Task: estimate the r2SCAN result for Th2CdN2Se2 (space group P42/nmc, #137).
Answer: hull distance 17 meV per atom, E_coh 5.72 eV atom⁻¹, ρ 8.14 g/cm3 and DFT+SOC formation energy -1.771 eV atom⁻¹

Q: What does r²SCAN+rVV10 give for CsTl2BiBr6 (space group R3)?
A: The VBM-referenced center of mass of the occupied Bi 6s partial DOS is -9.52 eV, the per-atom electron population of the occupied Bi(6p) states is 2.0, the per-atom electron population of the occupied Br(4p) states is 5.4 and the VBM-referenced center of mass of the occupied Br 4p partial DOS is -1.54 eV.

Task: estimate the LDA result for a (11-20)-oriented film of V2TiC2 (~7 Å thick, indexed on the ordered crystal's axes).
Answer: computed E_gap 0.00 eV

Q: What does r2SCAN give for Na2Cr2TiS6 (space group C2/m) (at 600 K)?
A: The cutoff frequency for 50% of the phonon heat transport is 69 cm^-1 and the cutoff frequency for 90% of the phonon heat transport is 182 cm^-1.

Task: estimate the r2SCAN result for MgB9N (space group R-3m, #166).
Answer: conduction-band effective mass parallel to the ab plane 0.48 mₑ and m_e*[001] 0.40 mₑ

Task: estimate the HSE06 result for an antimony vacancy defect in Sb2S3 (space group C2/m, #12) (site multiplicity 4, Wyckoff letter i, coordinates 0.25, 0, 0.68) (remark: further charges may be stable).
Answer: charge-state transition level (+/3-) referenced to the VBM 0.80 eV and charge-state transition level (+/3-) under the CBM 0.97 eV

Task: estimate the PET-OMat-S (machine-learned potential) result for CdCuAgGeSe4 (space group I-4, #82).
Answer: volume 25.5 A^3/atom

Task: estimate the PBEsol result for Ta2HfC2Si (space group I4mm) (on the lattice of Ta2NbC2Si).
Answer: minimum optical phonon frequency ω_min at the Γ point (imaginary modes negative) 80.82 cm^-1

Task: estimate the r²SCAN shifted to the HSE06 gap with spin–orbit coupling result for Mg2Tl3SbS6 (space group C2/m, #12).
Answer: long-wavelength index of refraction 3.10, ion-clamped dielectric constant 9.62, RI at 589 nm 3.17, static electronic birefringence 0.657, birefringence at 589 nm 0.185 and direct absorption edge (α = 1 μm⁻¹) 0.59 eV

Q: What does r²SCAN+rVV10 give for Ba4SiP4 (space group P-43n, #218)?
A: The Ba root mean square displacement (1D RMSD) at 0 K is 0.041 Å, the Si root mean square displacement (1D RMSD) at 0 K is 0.049 Å and the P root mean square displacement (1D RMSD) at 0 K is 0.056 Å.

Task: estimate the r²SCAN+rVV10 result for C13H9AlBCl6N (space group P-1, #2).
Answer: electric field gradient (EFG) V_zz at nitrogen nuclei -4.22 ×10²¹ V/m², EFG asymmetry parameter η at the N site 0.77, absolute value of the nuclear quadrupole coupling constant of nitrogen 2.08 MHz, highest NQR transition frequency for N 1.97 MHz, electric field gradient (EFG) V_zz at aluminum nuclei 0.46 ×10²¹ V/m² and EFG asymmetry parameter η at the Al site 0.81

Q: What does r2SCAN give for Sn2PtSc6 (space group P-62m, #189)?
A: The average Sc Bader charge is 1.37 e, the average Pt Bader charge is -3.51 e and the average Sn Bader charge is -2.36 e.

Task: estimate the r2SCAN result for Sn4CuSr (space group P21/m, #11).
Answer: C_abs/V of a small sphere in water (400–700 nm) 12 μm²/μm³ and C_abs/V of a small sphere in water (700–1350 nm) 3.3 μm²/μm³

Q: What does r2SCAN give for Li2PdAuCd4 (space group P4/mmm)?
A: The average atomic basin volume of lithium from Bader analysis is 3.6 Å3, the average atomic basin volume of palladium from Bader analysis is 21.9 Å3, the average atomic basin volume of gold from Bader analysis is 25.9 Å3 and the average atomic basin volume of cadmium from Bader analysis is 21.4 Å3.

Q: What does r2SCAN give for Sr8Ag2Zn (space group Cm)?
A: The site-projected magnetic moment of Zn is 0.15 Bohr magnetons.

Q: What does r²SCAN+rVV10 with HSE06 band edges give for the rhombohedral Sb2Te2Se(0001)/cubic PrN(100) heterointerface (remark: 4f levels left out)?
A: The barrier height for holes going from Sb2Te2Se to PrN is -0.198 eV and the barrier height for electrons going from PrN to Sb2Te2Se is -0.409 eV.

Q: What does r2SCAN give for MgZr2S4 (space group P2/m)?
A: The volume is 20.2 A^3/atom.

Task: estimate the HSE06 result for KCsCAs2 (space group C2/m, #12) ((4+4) SL) (remark: doubtful).
Answer: directionally averaged hole effective mass (harmonic mean) 1.140 mₑ

Task: estimate the r2SCAN result for Zr5Pb3Sb (space group P63/mcm).
Answer: perceptual lightness L* 72, a* (CIELAB colour) 4, CIELAB yellow-blue coordinate b* -3 and CIELAB chroma C* 5

Task: estimate the r²SCAN+rVV10 result for SrBaTe2 (space group P4/mmm, #123) (temperature: 600 K).
Answer: cutoff frequency for 50% of the phonon heat transport 49 cm^-1 and cutoff frequency for 90% of the phonon heat transport 78 cm^-1

Task: estimate the PBEsol result for a sodium-for-cadmium substitution in wurtzite-stannite CdCu2SiS4 (1 in every 4 substituted) (remark: doubtful).
Answer: cell spin magnetic moment 0.127 Bohr magnetons and max. atomic spin moment m_s 0.009 Bohr magnetons

Q: What does r2SCAN give for an isolated W solute atom in WC-type MoN (remark: it replaces Mo; with a chemical potential of 0.0 eV for the replaced atom)?
A: The impurity solution energy relative to its pure element is 0.38 eV.

Q: What does TASK give for MnLi2Cl4 (space group I-4, #82) (remark: doubtful)?
A: The directionally averaged hole effective mass (harmonic mean) is 4.009 mₑ.

Q: What does r²SCAN+U give for CrAlO3 (space group R-3, #148) (temperature: 300 K)?
A: The κ_lat is 33 W/m·K, the isotopically pure κ_ph is 33 W/m·K, the κ_L at 100 nm grain size is 17 W/m·K, the lattice thermal diffusivity (D_lat) is 11 mm²/s, the constant-volume heat capacity is 3.05 MJ/(m³ K) and the heat-capacity-weighted mean anharmonic linewidth relative to frequency (%) is 0.64.

Q: What does HSE06 give for AuRb2I (space group R3m, #160)?
A: The volume is 48.6 A^3/atom.

Task: estimate the HSE06+BSE result for VY2AsO8 (space group I-4m2, #119).
Answer: E_B of the lowest-lying direct exciton 1.703 eV, lowest bright exciton energy 3.753 eV and real part of the complex refractive index at 589 nm with excitonic effects 1.998

Task: estimate the r²SCAN+rVV10 result for C30H32N2O8 (space group P-1, #2).
Answer: energy separation between the two highest valence bands 0.41 eV

Q: What does r2SCAN give for TiSb2 on Si(001)?
A: The interfacial energy γ is 1.08 J/m^2.

Q: What does HSE06 with spin–orbit coupling give for HgGeS (space group Pmmn, #59)?
A: The intrinsic σ/τ at 300 K is 36 ×10¹⁸ per Ω m s, the intrinsic σ/τ at 600 K is 39 ×10¹⁸ per Ω m s and the intrinsic σ/τ at 900 K is 44 ×10¹⁸ per Ω m s.

Q: What does r2SCAN give for Sn4AlAu5 (space group P-1, #2)?
A: The electronic density of states N(E_F) with SO coupling is 0.36 per eV per atom.

Q: What does r²SCAN+rVV10 with HSE06 band edges give for a magnesium-for-lanthanum substitution in LaSrSbTe (space group R3m, #160)?
A: The charge-state transition level (0/-) referenced to the VBM is 0.03 eV and the charge-state transition level (0/-) under the CBM is 0.89 eV.

Task: estimate the r²SCAN with HSE06 band edges result for a calcium antisite on the zirconium site in perovskite ZrCaS3 (remark: further charges may be stable).
Answer: E_ZPL (electron capture, initial charge -1) 1.73 eV, reorganisation energy λ for electron capture by a centre of charge -1 0.74 eV, average phonon energy for electron capture in charge state -1 28 meV, lower-bound Huang-Rhys factor for capture of an electron by the defect with charge -1 26.5, classical nonradiative multiphonon (NMP) barrier for electron capture in charge state -1 0.33 eV and E_em (radiative e⁻ capture, initial charge -1) 0.98 eV